First-principles data

CaCdZn<sub>2</sub>Te<sub>4</sub> (space group R3m); r2SCAN+D3(BJ)-ATM; lowest q = 0 optical phonon frequency ν<sub>opt</sub> (minus sign if imaginary) 13.06 cm^-1; average high-frequency dielectric constant 6.740; long-wavelength index of refraction (isotropic average) 2.596
Ca2IrGa3 (space group R-3m); r2SCAN meta-GGA; DOS(E<sub>F</sub>) 0.39 per eV per atom
SrZn2 (space group Imma); r2SCAN meta-GGA; N_4d(E<sub>F</sub>) of Sr in states/(eV·Sr atom) 0.73; N_3d(E<sub>F</sub>) of Zn in states/(eV·Zn atom) 0.005
CoN (space group F-43m), -4.5% uniaxial strain along [110]; DFT-LDA; lowest q = 0 optical phonon frequency ν<sub>opt</sub> (minus sign if imaginary) 649.6 cm^-1
RbLiCaBr<sub>4</sub> (space group P2<sub>1</sub>/m); r2SCAN+rVV10; E<sub>f</sub> -2.03 eV per atom
NaGaGe2O6 (space group C2/c), holes; r2SCAN + spin-orbit coupling; peak thermoelectric power factor per relaxation time at 300 K 10 ×10¹⁰ W/(m K² s); peak thermoelectric power factor per relaxation time at 600 K 18 ×10¹⁰ W/(m K² s); peak thermoelectric power factor per relaxation time at 900 K 19 ×10¹⁰ W/(m K² s)
Rb<sub>4</sub>Ac<sub>3</sub>PuS<sub>8</sub> (space group R-3m); r2SCAN+rVV10; average atomic basin volume of rubidium from Bader analysis 28.9 Å³; average atomic basin volume of actinium from Bader analysis 25.1 Å³; average atomic basin volume of plutonium from Bader analysis 21.7 Å³; average atomic basin volume of sulfur from Bader analysis 36.4 Å³
RbEu(SO<sub>4</sub>)<sub>2</sub> (space group C2/c); r2SCAN meta-GGA; electron density-of-states effective mass 8.5 m0; effective density of states at the conduction band edge at 300 K 6.2e+20 per cm³; gap to the next-higher conduction band in the same spin channel 0.00 eV; separation between the spin-up and spin-down conduction band minima 3.99 eV; hole mass 14 m0; hole DOS effective mass 11 m0
AuBa2N (space group R-3m), conduction electrons; r2SCAN + spin-orbit coupling (remark: The undoped crystal's own electrons and holes change the coefficient by 10 μV/K or more up to 10¹⁸ per cm³ at 600 K and up to 10¹⁹ at 900 K, and the second set's often at heavier doping and lower temperature too. Those values hang on the gap, and on giving electrons and holes the same relaxation time. r2SCAN usually makes a gap too narrow. HSE06 gives these bands a gap of 0.93 eV); peak thermoelectric power factor per relaxation time at 300 K 7.5 ×10¹⁰ W/(m K² s); peak thermoelectric power factor per relaxation time at 600 K 21 ×10¹⁰ W/(m K² s); peak thermoelectric power factor per relaxation time at 900 K 41 ×10¹⁰ W/(m K² s)
Ca<sub>2</sub>GaTaO<sub>6</sub> (space group C2/m); r2SCAN meta-GGA; electron effective mass along a direction 10° from [100] 0.79 m0; electron effective mass along [010] 0.94 m0; electron m* at 10° relative to the a–b plane normal 0.96 m0
CaAg<sub>2</sub>HgBr<sub>6</sub> (space group R3); r2SCAN+rVV10; electron density-of-states effective mass 0.37 m0; effective density of states at the conduction band edge at 300 K 5.6e+18 per cm³; CB1–CB2 separation 2.05 eV; hole mass 1.7 m0; hole DOS effective mass 4.9 m0; effective valence band density of states (300 K) 2.8e+20 per cm³
Al<sub>0.375</sub>Ga<sub>0.625</sub>As/ZnS<sub>0.25</sub>Se<sub>0.75</sub> heterostructure, (110) orientation, at the in-plane lattice constant of GaAs; HSE06 + spin-orbit coupling; valence-band offset (first layer minus the second layer) 0.900 eV; theoretical bandgap of the first layer 1.811 eV; theoretical bandgap of the second layer 2.367 eV
indium orthoniobate (InNbO<sub>4</sub>) (space group Pnc2); r2SCAN meta-GGA (remark: signs depend on the cell's orientation); frequency-doubling coefficient d<sub>33</sub> -3.86 pm/V; frequency-doubling coefficient d<sub>32</sub> -2.88 pm/V; frequency-doubling coefficient d<sub>31</sub> -2.48 pm/V
amorphous 47.3SnO<sub>2</sub>–34.3ZnO–10.7Al<sub>2</sub>O<sub>3</sub>–7.7Ga<sub>2</sub>O<sub>3</sub> (mol%); r2SCAN with HSE06's shift (remark: a learned potential made the glass); n (λ = 633 nm) 1.960
SrH<sub>4</sub>O<sub>2</sub>BrCl (space group Cm); MS0; electron band mass 0.46 m0
delta-BIBO, Bi vacancy, in the growth that favours it most; r2SCAN with HSE06 band edges (remark: further charges may be stable); energy of formation for net charge -3 with the electron chemical potential at the VBM 9.57 eV